First-principles data

According to r2SCAN+rVV10, monoclinic CsCdAsSe₃ in P2₁/c has an electron effective mass along a direction 9° from [001] of 1.2 m₀, a me*[010] of 2.4 m₀ and an effective mass of electrons at an angle of 9° to the normal of the (100) plane of 4.9 m₀.